Calculated properties

CdBiO2Cl (space group P21/m, No. 11) by PBE+D3(BJ) → unit cell volume 191.1 Å³, number of formula units Z 2, volume per atom 19.11 Å³